DFT results

compound	symmetry	functional	result
CsAlTiO4	Pna21	r2SCAN	volume 18.3 Å³/atom
LiTlSO4	P63	r²SCAN+rVV10	density 4.97 g/cm³; energy above competing phases 0 meV/atom; cohesive energy 4.38 eV/atom
HfGeS	P4/nmm	r2SCAN	formation energy -1.20 eV/atom
layered LiRhO2	R-3m	PET-OMAD-S (machine-learned potential)	elastic constant C44 35.20 GPa; Poisson's ratio (Hill average) 0.325; longitudinal speed of sound in a polycrystal 5.417 km/s; transverse speed of sound in a polycrystal 2.759 km/s; elastic Debye temperature 437.5 K